Simulation summary

PSeV (space group #71), +1.5% isotropic strain within the (001) plane
functional: PBEsol+DMFT
electronic heat capacity coefficient γ: 13.833 mJ/(mol K²)

LiO$_3$Ru (space group #62), (001) slab, 7.5 Å thick layer
functional: PBEsol+DMFT
electronic heat capacity coefficient γ: 5.460 mJ/(mol K²)